DFT results

Formula & Symmetry & System & Functional & Result \\
\hline
GdTi$_x$Al$_{1-x}$O$_3$ (x = 0.75) & No. 62 & random solid solution & r2SCAN+U & average Ti–O nearest-neighbor distance 2.04 Å; average Al–O nearest-neighbor distance 1.94 Å \\
Ba$_2$LaRu$_{0.75}$Bi$_{0.25}$O$_6$ & No. 2 & random solid solution & DFT (r2SCAN) & average Ru–O nearest-neighbor distance 1.97 Å; average Bi–O nearest-neighbor distance 2.09 Å \\
Gd$_x$Y$_{1-x}$VO$_3$ (x = 0.5) & No. 62 & random solid solution & r2SCAN+U & average Gd–O nearest-neighbor distance 2.45 Å; average Y–O nearest-neighbor distance 2.43 Å \\
GaP$_{1-x}$As$_x$ (x = 0.5) & No. 186 & random solid solution & DFT (r2SCAN) & average Ga–P nearest-neighbor distance 2.37 Å; average Ga–As nearest-neighbor distance 2.44 Å \\
Nb$_x$Sc$_{1-x}$B$_2$ (x = 0.25) & No. 191 & random solid solution & DFT (r2SCAN) & average Nb–B nearest-neighbor distance 2.49 Å; average Sc–B nearest-neighbor distance 2.50 Å \\
Mg$_x$Mn$_{1-x}$Se (x = 0.75) & No. 216 & random solid solution & r2SCAN+rVV10 & average Mg–Se nearest-neighbor distance 2.56 Å; average Mn–Se nearest-neighbor distance 2.54 Å \\
AgGa0.1In0.9O2 & R-3m & random alloy & DFT (r2SCAN) & average Ga–O nearest-neighbor distance 2.02 Å; average In–O nearest-neighbor distance 2.18 Å \\
Nb$_3$Si$_{1.5}$B$_{0.5}$ & No. 127 & random solid solution & DFT (r2SCAN) & average Nb–Si nearest-neighbor distance 2.64 Å; average Nb–B nearest-neighbor distance 2.56 Å; average first-neighbour Si–Si interatomic distance 2.37 Å; average Si–B nearest-neighbor distance 2.20 Å; average first-neighbour B–B interatomic distance 2.08 Å \\
Ir0.254Rh0.746 & Fm-3m & random alloy & DFT (r2SCAN) & average first-neighbour Ir–Ir interatomic distance 2.69 Å; average Ir–Rh nearest-neighbor distance 2.69 Å; average first-neighbour Rh–Rh interatomic distance 2.70 Å \\
Ge$_x$Ag$_{1-x}$S (x = 0.625) & No. 62 & random solid solution & r2SCAN+rVV10 & average Ge–S nearest-neighbor distance 2.63 Å; average Ag–S nearest-neighbor distance 2.71 Å \\
(In$_x$Ga$_{1-x}$)$_2$O$_3$ (x = 0.375) & No. 167 & random solid solution & DFT (r2SCAN) & average In–O nearest-neighbor distance 2.16 Å; average Ga–O nearest-neighbor distance 2.03 Å \\
CaRu$_x$Rh$_{1-x}$O$_3$ (x = 0.5) & No. 62 & random solid solution & DFT (r2SCAN) & average Ru–O nearest-neighbor distance 1.97 Å; average Rh–O nearest-neighbor distance 2.03 Å \\